First-principles data

* hexagonal Ga$_3$Ta$_2$Zr$_3$ (P6$_3$/mcm): r2SCAN total magnetic moment 0.00 μB per formula unit
* cubic GaScCs$_2$Br$_6$ (Fm$\bar{3}$m): r2SCAN+rVV10 net moment per formula unit 0.00 μB
* Cr2Si5O12 (C2): r2SCAN+U net magnetic moment 0.00 μB/formula unit
* cubic Cu$_3$Nd$_3$Sb$_4$ (I$\bar{4}$3d): r2SCAN+rVV10 (remark: 4f moments left out) net magnetic moment 0.00 μB per formula unit
* triclinic HfNiCsS$_3$ (P$\bar{1}$): r2SCAN net magnetic moment 0.00 μB/formula unit
* Hf4Ta2C3N2 (R-3m): r2SCAN net magnetic moment 0.00 μB per formula unit
* trigonal La$_2$BaO$_4$ (P3m1): r2SCAN+rVV10 total spin moment per formula unit 0.00 μB
* C14H10Br2CoN2S2 (P2/c): r2SCAN+rVV10 net magnetic moment 0.00 μB per formula unit
* orthorhombic copper germanate: HSE06+D3(BJ) (remark: other calculations of this phase find no net moment) total magnetic moment 1.0 μB/formula unit
* cubic VAlO$_3$ (Pm$\bar{3}$m): LDA (remark: another spin order may be lower) total spin moment per formula unit 2.0 μB
* cubic Eu$_4$SeS$_3$ (Pm$\bar{3}$m): PBEsol (remark: another spin order may be lower) magnetic moment 27.68 μB per formula unit
* orthorhombic YRb$_5$O$_4$ (Pbca): r2SCAN total magnetic moment 0.00 μB per formula unit
* triclinic LaGeP$_2$ (P$\bar{1}$): r2SCAN+rVV10 magnetic moment 0.00 μB/formula unit
* cubic GaCoRuTa (F$\bar{4}$3m): AM05 (remark: other calculations of this phase find no net moment) total spin moment 0.92 μB per formula unit
* orthorhombic indium(III) sulfide (Pbcn): PBEsol total spin moment 0.00 μB per formula unit
* HfPdMn (I4mm): PBEsol+SOC (remark: not the ground state) total magnetic moment per formula unit 3.34 μB